1. In2AlBP4 [Amm2]: TPSS volume of the conventional unit cell (16 atoms) 331.7 Å³, volume per atom 20.73 Å³
2. Sn₂Be₂AsP₃ [C2]: r2SCAN+rVV10 cell volume (16 atoms) 324.6 Å³